Compound	Space group	System	Method	Remark	Result
MnRh2Al8	Immm	-	r2SCAN meta-GGA	-	number of 3d electrons per manganese atom in filled states 6.0; occupied Mn 3d band center relative to the Fermi level -2.28 eV; number of 4d electrons per rhodium atom in filled states 8.5; occupied Rh 4d band center relative to the Fermi level -3.50 eV; number of 3p electrons per aluminum atom in filled states 2.2; occupied Al 3p band center relative to the Fermi level -4.32 eV
ilmenite-type ZnSnO₃	-	Ni at the Sn position (Ni_Sn)	r²SCAN with HSE06 band edges	further charges may be stable	PL FWHM (300 K, hole capture, initial charge -1) 0.56 eV
amorphous Ge₁₈S₈₂ (at.%)	-	-	r²SCAN+rVV10	a learned potential made the glass	constant-volume specific heat (harmonic approximation, 500 K) 0.602 J/(g K); constant-volume specific heat (harmonic approximation, 600 K) 0.611 J/(g K)
GeSi10C	P3m1	+0.75% biaxial strain in the (11-20) plane	r2SCAN meta-GGA	-	volume per atom 18.9 Å³ per atom
Zr2ON2	I4/mmm	-	r²SCAN shifted to the HSE06 gap	-	ordinary-ray index of refraction at a wavelength of 589 nm 2.47; refractive index along the c axis at 589 nm 2.12
Ti1 Zn1 Zr2	P4/mmm	-	PET-MAD-S 1.6 (machine-learned potential)	-	C44 64.73 GPa; Poisson's ratio (Voigt–Reuss–Hill average) 0.376; polycrystalline longitudinal sound velocity 4.497 km s⁻¹; transverse elastic wave velocity in the polycrystal 2.004 km s⁻¹; Debye temperature derived from elastic moduli 249.9 K
amorphous As40Ge5Te49S6	-	-	r²SCAN+D3	a learned potential made the glass	formation energy per atom 0.077 eV/atom
Li4CdGe2S7	Cc	-	r2SCAN meta-GGA	-	average electron effective mass 0.75 mₑ